- Hf2VNi9 (P4/mmm): r2SCAN + spin-orbit coupling MAE density -0.13 MJ/m³, magnetocrystalline anisotropy (MCA) -0.12 meV per magnetic atom, μ₀M_spin 0.11 T
- 3R-FeAgO2: r2SCAN + spin-orbit coupling MAE density 0.40 MJ/m³, magnetocrystalline anisotropy (MCA) 0.12 meV per magnetic atom
- orthorhombic GaV3N (Cmcm): r2SCAN + spin-orbit coupling MAE density 0.073 MJ/m³, magnetocrystalline anisotropy (MCA) 0.0090 meV per magnetic atom
- rhombohedral RuAlSr2O6 (R-3m): r2SCAN + spin-orbit coupling MAE density -0.36 MJ/m³, magnetocrystalline anisotropy (MCA) -0.27 meV per magnetic atom